Computed values

Within SevenNet-0 (machine-learned potential), Fe₆MoTi₅ in Immm (remark: doubtful: it relaxed to a cell whose proportions differ from the given one's by over 8%) is found to have a unit cell volume (24 atoms) of 314.9 Å³.
Within r²SCAN, Zn₂HgSSe₂ in Imm2 is found to have a unit cell volume of 284.4 Å³ and a number of formula units Z of 2.